Simulation summary

| Formula | Symmetry | Case | Functional | Remark | Result |
|---|---|---|---|---|---|
| monoclinic GaZn3Cu2 | C2/m, No. 12 | - | r2SCAN meta-GGA | - | ρλ along the worst axis 16.2 ×10⁻¹⁶ Ω m² |
| monoclinic TaHfSc2C4 | P2/m, No. 10 | - | r2SCAN meta-GGA | - | DOS at E_F with SOC 0.31 per eV per atom; binding energy per atom relative to free atoms (SOC included) 7.29 eV atom⁻¹ |
| tetragonal PtNb2 (101) surface | I4/mcm, No. 140 | 6.0 Å thin film | r2SCAN meta-GGA | - | ⟨d_NN⟩ 2.608 Å; slab thickness between the outermost nuclei 4.308 Å; shortest interatomic distance 2.574 Å |
| monoclinic PtFe3P4 | Pm, No. 6 | - | r2SCAN meta-GGA | - | modulus of rigidity 110 GPa; modulus of elasticity in tension 279 GPa; Poisson's ratio 0.27; density 8.30 g cm⁻³; K 200 GPa; Ranganathan–Ostoja-Starzewski anisotropy index 0.22 |
| tetragonal In5Zr4Sc (110) surface | P4/mmm, No. 123 | 8.8 Å thin film | r2SCAN meta-GGA | - | ⟨d_NN⟩ 3.099 Å; slab thickness between the outermost nuclei 6.861 Å; shortest interatomic distance 3.058 Å |
| trigonal Au3Pd2Ca4 | P-3m1, No. 164 | - | r2SCAN meta-GGA | - | Pd 4d orbital occupancy per atom 9.7; E_F-referenced center of mass of the occupied Pd 4d partial DOS -2.71 eV; Au 5d orbital occupancy per atom 9.8; E_F-referenced center of mass of the occupied Au 5d partial DOS -4.63 eV |
| orthorhombic SnSr2 | Pnma, No. 62 | temperature: 600, bands: hse06, carriers: electrons, doping: 19 | strained cells' levels (r2SCAN, without spin-orbit coupling) | - | deformation potential Ξ of the conduction band 2.3 eV |
| rhombohedral AlBiO3 | R-3, No. 148 | T/K = 600 | r2SCAN+rVV10 | - | median v_g of heat-carrying phonons along the direction of lowest κ 1.9 km/s; median phonon scattering time for heat-carrying modes in the direction of poorest heat conduction 77 ps |
| triclinic CeB2O4Cl | P-1, No. 2 | - | r2SCAN+U | - | net spin moment 0.1 μB/atom |
| InCu | P63/mmc | at 10 GPa | DFT (PBEsol) | - | lowest zone-center optical phonon frequency (negative if imaginary) 128.1 1/cm |
| Pd6PtSi | R-3 | - | r2SCAN meta-GGA | - | average Bader charge of Pd -0.24 e; average Bader charge of Pt -0.30 e; average Bader charge of Si 1.72 e |
| tetragonal Pd2SrP2 | P4/mmm, No. 123 | - | r2SCAN meta-GGA | - | distance between nearest phosphorus atoms 2.30 Å; Pd–P nearest-neighbor distance 2.51 Å; Sr–P nearest-neighbor distance 3.19 Å |
| monoclinic Zn2Si2SbAs3 | C2, No. 5 | - | r2SCAN meta-GGA | - | hole mass 28° off the ab-plane normal 0.21 m₀; m*_h,b 0.34 m₀; hole effective mass at 28° from the a axis 0.53 m₀ |
| tetragonal ZnMg14CaO16 | P4/mmm, No. 123 | - | HSE06 hybrid DFT | - | computed E_gap 5.6 eV |
| monoclinic MnBi4Se7 | C2/m, No. 12 | - | HSE06 hybrid DFT | - | computed E_gap 1.3 eV |
| tetragonal Nb2SrAs2 | I4/mmm, No. 139 | - | r2SCAN meta-GGA | - | ε″ (interband, 0.5 eV) 11; ε″ (interband, 0.75 eV) 7.9; ε″ (interband, 1 eV) 10; ε″ (interband, 1.25 eV) 11; ε″ (interband, 1.5 eV) 13; ε″ (interband, 2 eV) 14 |
| Na2AcPuO6 | P21/c | - | r2SCAN shifted to the HSE06 gap | - | refractive index n for 589 nm light polarised at 20° to the c axis 2.20; index of refraction at 589 nm along a principal axis tilted 54° from a 2.21; refractive index for 589 nm light polarised parallel to the b-axis 2.22 |
| La2ScGe2 | P4/mbm | - | r2SCAN meta-GGA | - | density 5.92 g cm⁻³ |
| orthorhombic Cu2SrBaAs4 | Amm2, No. 38 | - | r2SCAN meta-GGA | - | Drude plasma frequency 5.05 eV; root mean square (RMS) electron velocity on the Fermi surface 8.80 ×10⁵ m/s; resistivity–mean free path product (ρλ) 17.8 ×10⁻¹⁶ Ω m²; ħω_p,min 1.19 eV; maximum plasma energy ħω_p 6.87 eV; electrical resistivity times electron mean free path (ρ·λ) for transport along the best axis 10.0 ×10⁻¹⁶ Ω m² |
| LaNi2Ga5 | Immm | - | r2SCAN meta-GGA | - | superconducting T_c for a Coulomb pseudopotential of 0.10 0.25 K; superconducting T_c for a Coulomb pseudopotential of 0.16 0.00 K |
| monoclinic Au2Co3La8 | C2/m, No. 12 | - | r2SCAN meta-GGA | - | Drude plasma frequency 1.94 eV; root mean square (RMS) electron velocity on the Fermi surface 2.13 ×10⁵ m/s; resistivity–mean free path product (ρλ) 31.1 ×10⁻¹⁶ Ω m²; ħω_p,min 1.82 eV; maximum plasma energy ħω_p 2.12 eV; electrical resistivity times electron mean free path (ρ·λ) for transport along the best axis 26.5 ×10⁻¹⁶ Ω m² |
| rhombohedral Pa3Ce3LiS8 | R-3m, No. 166 | - | r2SCAN meta-GGA | - | average Bader charge of Li 0.91 e; average Bader charge of Ce 1.60 e; average Bader charge of Pa 1.92 e; average Bader charge of S -1.43 e |
| orthorhombic Zn5Pt4Y2 | Fmmm, No. 69 | - | r2SCAN meta-GGA | - | bare conduction-electron plasma energy E_p 3.20 eV; smallest principal value of unscreened ħω_p 2.25 eV; lowest bulk plasmon energy 12.49 eV; plasmonic quality factor −ε_1/ε_2 at 633 nm 0.33; solar absorptance of an opaque sample 41 %; visible transmittance T_vis at a film thickness of 10 nm 33 % |
| monoclinic Ca5Si2O11C | P21/c, No. 14 | O-site F, 4e site, x = 0.03, y = 0.15, z = 0.62, in the growth limit that most favours the defect | r2SCAN with HSE06 band edges | further charges may be stable | defect formation energy ΔH_D,q (q = +1, E_F = E_V) -1.87 eV |